Calculated properties

PBEsol run on AlB2-type YB2 (P6/mmm) finished: elastic stiffness constant C13 = 86.35 GPa, elastic stiffness constant C33 = 351.1 GPa, elastic stiffness constant C44 = 172.1 GPa, polycrystalline Poisson's ratio ν (Hill average) = 0.145, polycrystalline P-wave velocity = 8.657 km s⁻¹, S-wave velocity of the polycrystalline material = 5.580 km s⁻¹